First-principles data

PET-OMAD-S (machine-learned potential) predicts that tetragonal Sr$_2$MgWO$_6$ has a unit-cell volume of 245.5 Å³, a number of atoms in the cell of 20 and a volume per atom of 12.28 Å³.
MACE-MPA-0 (machine-learned potential) gives Cd$_3$S$_2$Te (Imm2) a cell volume V (12 atoms) of 351.7 Å³ and a volume per atom of 29.31 Å³.
N12 gives TaGeP (P4/nmm) a unit cell volume (6 atoms) of 90.70 Å³.
AM05 gives In$_2$Ga$_3$P$_5$ (R3m) a cell volume V (hexagonal axes) of 667.3 Å³ and a number of formula units Z of 3.